Calculated properties

compound	space group	theory	result
Cs$_2$AuBr	Fm$\bar{3}$m	G0W0@r2SCAN (with r2SCAN's spin-orbit coupling added)	calculated least direct gap by G0W0 with spin-orbit coupling 5.15 eV; calculated excess of the least direct gap over the band gap by G0W0 with spin-orbit coupling 0.07 eV
Cs$_2$Ca$_2$BrCl$_5$	I422	G0W0@r2SCAN (with r2SCAN's spin-orbit coupling added)	calculated least direct gap by G0W0 with spin-orbit coupling 8.00 eV; calculated excess of the least direct gap over the band gap by G0W0 with spin-orbit coupling 0.00 eV
Ba$_2$InO$_3$Br	P4/nmm	G0W0@r2SCAN (with r2SCAN's spin-orbit coupling added)	calculated least direct gap by G0W0 with spin-orbit coupling 4.34 eV; calculated excess of the least direct gap over the band gap by G0W0 with spin-orbit coupling 0.57 eV
BaSrInNbO6	F-43m	G0W0@r2SCAN (with r2SCAN's spin-orbit coupling added)	calculated least direct gap by G0W0 with spin-orbit coupling 5.64 eV; calculated excess of the least direct gap over the band gap by G0W0 with spin-orbit coupling 0.05 eV
BeHI	P2$_1$2$_1$2$_1$	G0W0@r2SCAN (with r2SCAN's spin-orbit coupling added)	calculated least direct gap by G0W0 with spin-orbit coupling 5.85 eV; calculated excess of the least direct gap over the band gap by G0W0 with spin-orbit coupling 0.23 eV
rubidium tribromide (RbBr$_3$)	Pnma	G0W0@r2SCAN (with r2SCAN's spin-orbit coupling added)	calculated least direct gap by G0W0 with spin-orbit coupling 4.51 eV; calculated excess of the least direct gap over the band gap by G0W0 with spin-orbit coupling 0.06 eV
CsSnI2Cl	Pnma	G0W0@r2SCAN (with r2SCAN's spin-orbit coupling added)	calculated least direct gap by G0W0 with spin-orbit coupling 3.56 eV; calculated excess of the least direct gap over the band gap by G0W0 with spin-orbit coupling 0.07 eV
tetragonal spinel LiZnNbO4	P4322	G0W0@r2SCAN (with r2SCAN's spin-orbit coupling added)	calculated least direct gap by G0W0 with spin-orbit coupling 5.22 eV; calculated excess of the least direct gap over the band gap by G0W0 with spin-orbit coupling 0.20 eV
GeB$_2$O$_3$(OH)$_2$	Cm	G0W0@r2SCAN (with r2SCAN's spin-orbit coupling added)	calculated least direct gap by G0W0 with spin-orbit coupling 7.41 eV; calculated excess of the least direct gap over the band gap by G0W0 with spin-orbit coupling 0.10 eV
SrLu$_2$HfO$_6$	R3	G0W0@r2SCAN (with r2SCAN's spin-orbit coupling added)	calculated least direct gap by G0W0 with spin-orbit coupling 6.55 eV
Na$_2$SnSb$_2$	I$\bar{4}$2d	G0W0@r2SCAN (with r2SCAN's spin-orbit coupling added)	calculated least direct gap by G0W0 with spin-orbit coupling 1.11 eV; calculated excess of the least direct gap over the band gap by G0W0 with spin-orbit coupling 0.00 eV
BiCdO$_2$I	I4mm	G0W0@r2SCAN (with r2SCAN's spin-orbit coupling added)	calculated least direct gap by G0W0 with spin-orbit coupling 2.65 eV; calculated excess of the least direct gap over the band gap by G0W0 with spin-orbit coupling 0.02 eV
Ra2Ba2P2O	I4/mmm	G0W0@r2SCAN (with r2SCAN's spin-orbit coupling added)	calculated least direct gap by G0W0 with spin-orbit coupling 1.47 eV; calculated excess of the least direct gap over the band gap by G0W0 with spin-orbit coupling 0.00 eV
cubic elpasolite cesium lanthanum lithium bromide	-	G0W0@r2SCAN (with r2SCAN's spin-orbit coupling added)	calculated least direct gap by G0W0 with spin-orbit coupling 6.69 eV; calculated excess of the least direct gap over the band gap by G0W0 with spin-orbit coupling 0.00 eV
ZnSiTe3	C2221	G0W0@r2SCAN (with r2SCAN's spin-orbit coupling added)	calculated least direct gap by G0W0 with spin-orbit coupling 1.63 eV; calculated excess of the least direct gap over the band gap by G0W0 with spin-orbit coupling 0.00 eV
Tl2Se3Cl2	P2	G0W0@r2SCAN (with r2SCAN's spin-orbit coupling added)	calculated least direct gap by G0W0 with spin-orbit coupling 2.77 eV; calculated excess of the least direct gap over the band gap by G0W0 with spin-orbit coupling 0.16 eV
BaSbO$_3$	Fm$\bar{3}$m	G0W0@r2SCAN (with r2SCAN's spin-orbit coupling added)	calculated least direct gap by G0W0 with spin-orbit coupling 3.01 eV; calculated excess of the least direct gap over the band gap by G0W0 with spin-orbit coupling 1.32 eV
TlBiF$_4$	R$\bar{3}$m	G0W0@r2SCAN (with r2SCAN's spin-orbit coupling added)	calculated least direct gap by G0W0 with spin-orbit coupling 5.94 eV; calculated excess of the least direct gap over the band gap by G0W0 with spin-orbit coupling 0.02 eV
LiBiCl$_4$	P$\bar{1}$	G0W0@r2SCAN (with r2SCAN's spin-orbit coupling added)	calculated least direct gap by G0W0 with spin-orbit coupling 4.60 eV; calculated excess of the least direct gap over the band gap by G0W0 with spin-orbit coupling 0.23 eV